Calculated properties

Mg4MnSe5 (I-4) by r2SCAN+rVV10 → magnetic moment 0.00 μB/formula unit
ErTiGe (P4/nmm) by HISS → net moment 3.68 μB per formula unit
Pr2Mo4O15 (P-1) by DFT (r2SCAN) (remark: 4f moments left out) → net moment per formula unit 0.00 μB
Sn6As2P3S (Cmmm) by DFT (r2SCAN) → net moment 0.00 μB/formula unit
Fe4ZnGa (No. 12) by BEEF-vdW → total spin moment 9.02 μB per formula unit
V(BF4)2 (No. 12) by r2SCAN+U+rVV10 (remark: the magnetic order is undecided) → magnetic moment 3.00 μB/formula unit
Ca3SnO4 (No. 160) by DFT (r2SCAN) → magnetic moment 0.00 μB per formula unit
TmMgAgAs2 (No. 156) by r2SCAN+rVV10 (remark: 4f moments left out) → total magnetic moment 0.00 μB per formula unit
RbLuV2O7 (No. 123) by PBE+U → net moment 0.00 μB per formula unit
CoPt2RuSi4 (No. 6) by DFT (r2SCAN) → total magnetic moment per formula unit 0.24 μB
VMnCoNi (No. 47) by DFT (LDA) (remark: another spin order may be lower) → net magnetic moment 1.06 μB per formula unit
MnBr2 (R-3m) by DFT (LDA) (remark: not the ground state) → total magnetic moment 5.00 μB per formula unit